Simulation summary

When RhCuGa4 (I41/amd) is calculated with DFT (r2SCAN), the perceptual lightness L* is 81, the CIELAB a* is 7, the CIE b* is 3 and the metric chroma C*_ab is 7.
We ran r²SCAN+rVV10 on Y6AlTe5 (C2/m) and found that its perceptual lightness L* is 63, its CIELAB a* is -3, its CIE b* is 9 and its metric chroma C*_ab is 9.
When La2Ge2Bi (P4/mbm) is calculated with r²SCAN+rVV10, the perceptual lightness L* is 79, the CIELAB a* is -1, the CIE b* is 4 and the metric chroma C*_ab is 4.
We ran DFT (r2SCAN) on TlCu2MnS4 (I-42m) and found that its perceptual lightness L* is 57, its CIELAB a* is 0.00, its CIE b* is -2 and its metric chroma C*_ab is 2.
We ran DFT (r2SCAN) on BaRh4Ge6 (I-42m) and found that its perceptual lightness L* is 77, its CIELAB a* is -2, its CIE b* is 1 and its metric chroma C*_ab is 2.
We ran DFT (r2SCAN) on Zr4ZnC2Sb (P-6m2) and found that its perceptual lightness L* is 74, its CIELAB a* is 7, its CIE b* is 6 and its metric chroma C*_ab is 9.
When PuRh3 (Pm-3m) is calculated with DFT (r2SCAN), the perceptual lightness L* is 82, the CIELAB a* is 3, the CIE b* is 0.00 and the metric chroma C*_ab is 3.
When Sr3BiS4 (I4/mmm) is calculated with r²SCAN+rVV10, the perceptual lightness L* is 61, the CIELAB a* is 39, the CIE b* is 37 and the metric chroma C*_ab is 54.